First-principles data

At the HSE06 with r2SCAN's spin-orbit shift level, a vertical MoₓW₁₋ₓS₂ (x = 0.75)/PtSeTe heterostructure of monolayers shows a calculated Eg(PtSeTe) of 1.131 eV and a calculated Eg(Mo₀.₇₅W₀.₂₅S₂) of 2.064 eV.
According to HSE06 with r2SCAN's spin-orbit shift, a vertical BiOCl/WSeTe heterostructure of monolayers (remark: unreliable, as it has next to no gap) has a calculated Eg(WSeTe) of 1.49 eV and a calculated Eg(BiOCl) of 3.51 eV.